First-principles data

When La2Cu2O5 (C2/m) is calculated with DFT (r2SCAN), the magnetic moment per formula unit is 0.00 μB.
When Bi2SnTe4 (No. 166) is calculated with rev-vdW-DF2, the net moment is 0.00 μB/formula unit.
When F2Mn2OS2Sr2 (No. 139) is calculated with HISS, the net magnetic moment is 0.00 μB per formula unit.
We ran DFT (r2SCAN) on PdRu3V8 (No. 123) and found that its magnetic moment per formula unit is 2.62 μB.
When BF4K (No. 114) is calculated with DFT (r2SCAN), the net moment is 0.00 μB/formula unit.
When Ag2Te (No. 194) is calculated with DFT-PBE, the net moment is 0.00 μB per formula unit.
We ran DFT (r2SCAN) on BaMnSi (No. 129) and found that its net moment is 0.00 μB per formula unit.
We ran PBE+U on Ba2MnIn2O6 (I4/mmm) (remark: another spin order may be lower) and found that its magnetic moment is 4.35 μB/formula unit.
When Sr2FeF7 (P21/c) is calculated with r²SCAN+U, the magnetic moment per formula unit is 0.00 μB.
We ran r²SCAN+U on AgCoO8S2 (No. 2) and found that its total spin moment is 0.00 μB per formula unit.
We ran hybrid DFT (HSE06) on F4FeLi (No. 109) and found that its total magnetic moment is 0.00 μB per formula unit.
When AsO3Sc (No. 160) is calculated with DFT (r2SCAN), the magnetic moment is 0.00 μB per formula unit.
We ran RPBE on ClFeO (No. 59) (remark: it relaxed far from the starting structure; in its own antiferromagnetic order) and found that its total spin moment is 0.00 μB/formula unit.
We ran LAK on FeKO3 (No. 221) and found that its total magnetic moment is 4.50 μB/formula unit.
We ran DFT-PBEsol on Au2Ge2TiY (No. 156) (remark: another spin order may be lower) and found that its total magnetic moment per formula unit is 0.96 μB.
We ran DFT (r2SCAN) on N2TiY2 (No. 35) and found that its magnetic moment is 0.12 μB/formula unit.
We ran DFT-PBE on L10 CoPt (No. 123) and found that its net magnetic moment is 2.27 μB/formula unit.
We ran r²SCAN+rVV10 on Al2BiSe5 (No. 166) and found that its total magnetic moment is 0.00 μB/formula unit.
When AlBr6Cl2Pa (No. 5) is calculated with DFT (r2SCAN), the total spin moment per formula unit is 0.00 μB.
When O7Si2V3 (No. 12) is calculated with r²SCAN+U, the magnetic moment is 0.00 μB per formula unit.
When LiGaGe-type LiSbZn is calculated with r²SCANh, the magnetic moment per formula unit is 0.00 μB.
When Ag2MnSn2 (No. 74) is calculated with DFT-PBE, the total spin moment is 0.00 μB/formula unit.
When ScHO (F-43m) is calculated with r²SCAN+rVV10, the total magnetic moment is 0.00 μB per formula unit.
We ran BLYP on CoFeSiZn (No. 216) (remark: another spin order may be lower) and found that its net moment is 3.72 μB/formula unit.
We ran DFT (r2SCAN) on cubic MoO3Pb and found that its net moment is 0.00 μB/formula unit.
When Cu2Fe7Y3 (No. 166) is calculated with DFT (r2SCAN), the net moment per formula unit is 15.04 μB.
When Heusler Ni2MnSb (Fm-3m) is calculated with DFT (r2SCAN), the magnetic moment is 4.32 μB per formula unit.
When Cl2OTh (No. 194) is calculated with rev-vdW-DF2, the total spin moment per formula unit is 0.00 μB.
When B4O5S (No. 11) is calculated with r²SCAN+rVV10, the magnetic moment is 0.00 μB per formula unit.
We ran DFT (r2SCAN) on Ni5RuSn2 (No. 139) (remark: another spin order may be lower) and found that its magnetic moment is 2.36 μB per formula unit.
When MnCoPb (F-43m) is calculated with MS2 (remark: another spin order may be lower), the net magnetic moment per formula unit is 5.75 μB.
We ran DFT (r2SCAN) on GeS3 (No. 33) and found that its magnetic moment is 0.00 μB/formula unit.